DFT results

formula, symmetry, case, functional, remark, result
In2Se5, Cc, at 300 K, r²SCAN+rVV10, -, cubic anharmonic force as a percentage of the harmonic force at classical thermal displacements 20; percentage of the inverse lifetime of heat-carrying phonons due to four-phonon collisions 16; off-diagonal contribution to lattice thermal conductivity in percent 8
ZrPtGe(001) (Pnma)/CdTe(100) (F-43m) stack, -, -, r²SCAN+rVV10, this method failed a lab check: work of separation, work of separation per unit area 1.51 J/m2